{"compound": "PtTlPb", "space_group": "F-43m", "method": "r2SCAN", "spectral bandwidth of optical hyperbolicity [eV]": 0.00, "C*": 9, "L*": 91, "a* (CIE 1976 L*a*b*)": -3, "b* (yellowness/blueness)": 9, "minimum plasma energy over polarizations [eV]": 6.35}
{"compound": "TiSi3O8", "space_group": "P3221", "method": "HSE06", "calculated bandgap energy [eV]": 6.32}
{"compound": "Mn6GaAl", "space_group": "Cmmm", "system": "ε_biax = +0.8% in the (001) plane", "method": "PET-OMat-S (machine-learned potential)", "energy difference ΔE with respect to the unstrained lattice [meV atom⁻¹]": 1.006, "mean in-plane stress σ∥ (positive = tensile) [GPa]": 1.604}
{"compound": "RbNaMn2O4", "space_group": "Pmn21", "method": "a learned potential, which relaxed it where DFT didn't", "V (MLIP-relaxed) [A^3/atom]": 12.58, "ML-potential formation energy at its own relaxed geometry [eV per atom]": -1.953, "distance to the convex hull for the structure optimised solely with a machine-learnt potential [meV atom⁻¹]": 53}
{"compound": "LaYO3", "space_group": "R3c", "system": "temperature: 300", "method": "Boltzmann equation in PET-MAD, on a structure that the potential relaxed and DFT didn't", "average κL at 300 K (MLIP, BTE) [W/m-K]": 7.05, "phonon thermal conductivity in the direction of highest conductivity at 300 K from Boltzmann transport calculations with an ML potential [W/m-K]": 7.54, "smallest principal value of the MLIP-based BTE lattice thermal conductivity tensor at 300 K [W/m-K]": 6.08, "anisotropy factor κ_lat(max)/κ_lat(min) at T = 300 K from the BTE with MLIP force constants": 1.24, "average lattice thermal conductivity without isotope scattering at 300 K from the Boltzmann transport equation with a machine-learned interatomic potential [W/m-K]": 7.05, "mean ratio of phonon linewidth to phonon frequency at 300 K from the Boltzmann equation with MLIP force constants [%]": 2.3}
{"compound": "SnGe", "space_group": "Pmma", "system": "In-on-Sn substitution (In_Sn), 25% In substitution", "method": "LDA", "density of electronic states g(E) within roughly 0.4 eV on either side of the Fermi level [states/eV per atom]": 0.161}
{"compound": "BeSnF4", "space_group": "P2/c", "method": "rev-vdW-DF2", "E_exf per unit area [meV/Å²]": 20.8}
{"compound": "Al2SeS", "space_group": "R3m", "method": "PBE+D4", "calculated minimum direct energy gap [eV]": 2.315}
{"compound": "Na2TeO3", "space_group": "Cc", "method": "r2SCAN", "mass density [g/cm^3]": 4.12, "cohesion energy [eV per atom]": 3.72}
{"compound": "rock-salt CaS", "space_group": "Fm-3m", "method": "LDA", "Hill-averaged shear modulus GH [GPa]": 45.46, "polycrystalline Young's modulus (Hill) [GPa]": 111.5, "elastic stiffness c11 [GPa]": 156.2, "elastic stiffness c12 [GPa]": 23.77, "elastic stiffness c44 [GPa]": 35.20, "Poisson's ratio (Voigt–Reuss–Hill average)": 0.226}
{"compound": "Pd3Tl2Bi", "space_group": "P6/mmm", "method": "r2SCAN+rVV10", "V/N [A^3/atom]": 21.6}
{"compound": "ScMgPd", "space_group": "P-62m", "method": "anisotropic Eliashberg theory in r2SCAN", "Tc within anisotropic Migdal-Eliashberg theory at the r2SCAN level [K]": 2.3}